Simulation summary

- Ru3SrO9 (space group P6/mmm, No. 191): r²SCAN unit-cell volume (13 atoms) 171.5 Å³
- Ga4AsPSb2 (space group I-4): PBEsol unit-cell volume 394.4 Å³, number of formula units Z 2, volume per atom 24.65 Å³
- ZrNiAl-type AlPdY: MACE-MPA-0 (machine-learned potential) unit-cell volume (Z = 3) 184.3 Å³
- Ca2CoRu3B4 (space group P-4m2): r²SCAN unit-cell volume (Z = 1) 148.3 Å³
- ZrTi3N4 (space group Cmmm): PBEsol unit-cell volume (16 atoms) 159.2 Å³
- GeBiSbTe4 (space group I-4m2, No. 119): WC unit-cell volume 445.8 Å³, number of atoms in the cell 14
- TiPtZn (space group Cmcm): rMS-RPBEl unit-cell volume 184.5 Å³, number of atoms in the cell 12
- NbTa7C4 (space group Pm, No. 6): HSEsol unit-cell volume 162.1 Å³, number of formula units Z 1